DFT results

Crystal; Symmetry; Theory; Remark; Result
Sc6MgAl3; P21/m; r2SCAN; -; magnetic moment 0.00 μB/formula unit
Cr1 Mn5 O8; C2/m; r2SCAN+U; -; total spin moment per formula unit 0.00 μB
Ag2 Co1 Ge1 O4; Pc; PBE+U; -; magnetic moment per formula unit 0.00 μB
SrTa2F11; Ibam; r2SCAN; -; magnetic moment 1.00 μB per formula unit
CsCl-type TmCd; Pm-3m; r2SCAN; other calculations of this phase find no net moment; magnetic moment 1.54 μB/formula unit
UCo4B; P6/mmm; TM; doubtful; magnetic moment 0.77 μB/formula unit
Hf2 Zr1; Immm; r2SCAN; -; magnetic moment per formula unit 0.00 μB
Co2 Ir1; I4/mmm; r2SCAN; not the ground state; magnetic moment per formula unit 4.53 μB
Mo3 O8 Ta1; P1; r2SCAN; the magnetic order is undecided; total spin moment 0.00 μB/formula unit
La1 Ru1 Si2; Cmcm; r2SCAN; -; total spin moment per formula unit 0.00 μB
Heusler Pd₂MnSn; -; PBE; -; total spin moment per formula unit 4.19 μB
Ag2 Ge1 Te4 Tl2; Ibam; r2SCAN+rVV10; -; net magnetic moment 0.00 μB/formula unit